{"compound": "ordered AgBSTe0.5Se0.5", "space_group": "#5", "method": "hybrid DFT (HSE06)", "mean bond length between the Ag site and its 4 nearest neighbours [Å]": 2.711}
{"compound": "AgBC4N3P", "space_group": "#160", "system": "uniaxial strain ∥ [11-20]: -1.2%", "method": "hybrid DFT (HSE06)", "V/N [Å^3/atom]": 20.8}
{"compound": "O21S6Sb2", "space_group": "#2", "method": "r²SCAN+rVV10 shifted to the HSE06 gap", "static refractive index n(0)": 1.75, "high-frequency dielectric constant": 3.05, "optical constant n at 589 nm": 1.77, "Δn(λ → ∞)": 0.031, "birefringence at 589 nm": 0.035, "V-number": 44}
{"compound": "CaO8RbRu2", "space_group": "#164", "method": "DFT (r2SCAN)", "on-site magnetic moment m_Ru [μ_B]": 0.58}
{"compound": "Zr2InB2", "space_group": "Cmmm", "method": "DFT (r2SCAN)", "DOS at the Fermi level [per eV per atom]": 0.33}
{"compound": "Ag5MgO6Sb", "space_group": "#163", "method": "DFT (r2SCAN)", "rms atomic displacement of silver per Cartesian direction at 0 K [Å]": 0.043, "rms atomic displacement of magnesium per Cartesian direction at 0 K [Å]": 0.052, "rms atomic displacement of antimony per Cartesian direction at 0 K [Å]": 0.030, "rms atomic displacement of oxygen per Cartesian direction at 0 K [Å]": 0.055}
{"compound": "Ag2CuNi", "space_group": "#65", "system": "(1+1) SL", "method": "PET-OMat-S (machine-learned potential)", "elastic Debye temperature θD [K]": 268.9}
{"compound": "AgNiPt2(11-20) surface", "space_group": "#166", "system": "d_slab = 6.8 Å", "method": "EAM (force field)", "surface energy γ [J/m^2]": 2.13}
{"compound": "Sc6PtTe2", "space_group": "P-62m", "method": "SCAN+rVV10", "remark": "doubtful: it includes the strain energy of another functional's geometry", "formation energy per atom [eV per atom]": -1.02}
{"compound": "Sb3Sr", "space_group": "#12", "method": "MACE-MPA-0 (machine-learned potential)", "softest optical mode frequency at q = 0 (negative if unstable) [cm^-1]": 30.88}
{"compound": "BaY(PO4)2", "space_group": "C2/m", "method": "DFT (r2SCAN)", "mean net atomic charge of Ba from Bader analysis [e]": 1.70, "mean net atomic charge of Y from Bader analysis [e]": 2.37, "mean net atomic charge of P from Bader analysis [e]": 3.88, "mean net atomic charge of O from Bader analysis [e]": -1.48}
{"compound": "Sr5Cr3O12F", "space_group": "P63", "method": "r²SCAN+U", "mean net atomic charge of Sr from Bader analysis [e]": 1.67, "mean net atomic charge of Cr from Bader analysis [e]": 2.07, "mean net atomic charge of O from Bader analysis [e]": -1.14, "mean net atomic charge of F from Bader analysis [e]": -0.87}
{"compound": "Bi3Sr", "space_group": "#12", "method": "r²SCAN+rVV10", "Fermi-level density of states g(EF) in the presence of SOC [per eV per atom]": 0.24}
{"compound": "LaO6Se2", "space_group": "#14", "method": "DFT (r2SCAN)", "mean net atomic charge of La from Bader analysis [e]": 2.31, "mean net atomic charge of Se from Bader analysis [e]": 2.23, "mean net atomic charge of O from Bader analysis [e]": -1.13}
{"compound": "C10H16CuIN4S2", "space_group": "#15", "method": "r²SCAN+rVV10", "distance between the nearest hydrogen and carbon atoms [Å]": 1.08, "distance between the nearest nitrogen and carbon atoms [Å]": 1.36, "distance between the nearest carbon and sulfur atoms [Å]": 1.71, "distance between the nearest copper and sulfur atoms [Å]": 2.20, "distance between the nearest copper and iodine atoms [Å]": 2.55}
{"compound": "HfO2", "space_group": "Pca21", "system": "Sr on Hf's site next to Ti on Hf's site", "method": "hybrid DFT (HSE06)", "pairing energy (EF at midgap, > 0 is attractive) [eV]": 0.30, "pairing energy (EF at the CBM, > 0 is attractive) [eV]": -0.65}
{"compound": "SrCaAu10", "space_group": "Pmmm", "method": "DFT (r2SCAN)", "average imaginary part of the interband relative permittivity (800–2500 nm)": 15}
{"compound": "HfCo4B4", "space_group": "P42/n", "method": "DFT (r2SCAN)", "magnetization M [μB/atom]": 0.00}
{"compound": "In9Mg2Sr3", "space_group": "#12", "method": "vdW-DF-cx", "electronic density of states near the Fermi level (within about 0.4 eV) [states/eV per atom]": 0.407}
{"compound": "CdSn3Ta2O9", "space_group": "Cm", "method": "DFT (r2SCAN)", "computed VBM–CBM gap [eV]": 2.47}
{"compound": "OSr2Te", "space_group": "#129", "method": "HSEsol", "formation energy per atom [eV per atom]": -2.16}
{"compound": "ordered Mg0.5Cd0.5Te", "space_group": "#115", "method": "r²SCAN+rVV10", "gravimetric heat capacity at constant volume (298 K) [J/g·K]": 0.244}
{"compound": "NiTiS2", "space_group": "Pnma", "method": "DFT (r2SCAN)", "formation energy per atom [eV per atom]": -1.19}
{"compound": "LaMg2NiSr", "space_group": "#123", "method": "DFT (r2SCAN)", "Sr-4d N(EF) per eV per Sr atom": 0.57, "La-5d N(EF) per eV per La atom": 0.57, "La-4f N(EF) per eV per La atom": 0.10, "Ni-3d N(EF) per eV per Ni atom": 0.21}
{"compound": "Nb3S5", "space_group": "#1", "method": "HSE06 + SOC", "intrinsic S at T = 300 K (DOS scattering model) [μV/K]": 94, "intrinsic S at T = 600 K (DOS scattering model) [μV/K]": 72, "intrinsic S at T = 900 K (DOS scattering model) [μV/K]": 59}
{"compound": "Ag2Fe2O5S2Sr3", "space_group": "#139", "method": "r²SCAN shifted to the HSE06 gap", "computed absorption onset relative to the band gap [eV]": 0.04, "direct-transition absorption onset at α = 10 × 10⁴ cm⁻¹ [eV]": 2.74, "direct-transition absorption coefficient α(589 nm) [per μm]": 0.00, "ideal solar cell efficiency for a 0.5 μm thick absorber with direct absorption only [%]": 11.3}
{"compound": "ordered CdTe0.2S0.8(11-20) surface", "space_group": "#160", "system": "terminated by Cd5TeS4 over Cd5TeS4, from the bulk band edges", "method": "hybrid DFT (HSE06)", "surface IP [eV]": 5.23}
{"compound": "ordered Mo0.5W0.5Co4Pt", "space_group": "#31", "system": "(2+2) SL", "method": "DFT (r2SCAN)", "remark": "doubtful", "formation energy per atom [eV per atom]": -0.02}
{"compound": "PtSiTa", "space_group": "#62", "method": "DFT (r2SCAN)", "bulk resistivity times mean free path along the axis where the product is largest [×10⁻¹⁶ Ω m²]": 20.3}
{"compound": "OsSc5Zn4(10-17) surface", "space_group": "#166", "method": "DFT (r2SCAN)", "surface energy γ [J/m^2]": 1.59}
{"compound": "FO3SeY", "space_group": "#14", "system": "negative charge carriers (e⁻)", "method": "r²SCAN + SOC", "peak thermoelectric power factor per relaxation time at 300 K [×10¹⁰ W/(m K² s)]": 12, "peak thermoelectric power factor per relaxation time at 600 K [×10¹⁰ W/(m K² s)]": 23, "peak thermoelectric power factor per relaxation time at 900 K [×10¹⁰ W/(m K² s)]": 29}
{"compound": "K3SrAm2O6", "space_group": "C2/m", "method": "DFT (r2SCAN)", "Sr-4d N(EF) per eV per Sr atom": 0.009, "Am-6d N(EF) per eV per Am atom": 0.011, "Am-5f N(EF) per eV per Am atom": 0.37, "O-2p N(EF) per eV per O atom": 0.031}